Computed values

When MgSbI<sub>2</sub> in P-3m1, trigonal is calculated with rev-vdW-DF2, the unit cell volume (Z = 2) is 280.3 Å³ and the volume per atom is 35.04 Å³. When NaBeP in P4/nmm, tetragonal is calculated with HSE06, the cell volume V is 93.99 Å³ and the number of formula units Z is 2. We ran SevenNet-l3i5 (machine-learned potential) on HfO2 in C2/m and found that its unit cell volume is 352.4 Å³ and its number of atoms in the cell is 24. When BaMg2SbBi in P3m1 is calculated with PET-OMAD-S (machine-learned potential), the volume of the unit cell is 162.4 Å³, the number of atoms in the cell is 5 and the volume per atom is 32.48 Å³. We ran PBEsol on Sr3GeN3 in R-3 and found that its volume of the unit cell (hexagonal axes) is 778.9 Å³ and its number of atoms in the cell is 42. When GdCuOSe in P4/nmm, tetragonal is calculated with MACE-MPA-0 (machine-learned potential), the volume of the unit cell is 137.3 Å³, the number of formula units Z is 2 and the volume per atom is 17.16 Å³. We ran CHGNet 0.3.0 (machine-learned potential) on Ca2FeNbO6 in P4/mmm and found that its unit cell volume (Z = 1) is 127.0 Å³ and its volume per atom is 12.70 Å³. We ran PBE on Cu<sub>2</sub>SSe in R3m, rhombohedral and found that its unit-cell volume (hexagonal axes, 12 atoms) is 234.5 Å³ and its volume per atom is 19.54 Å³.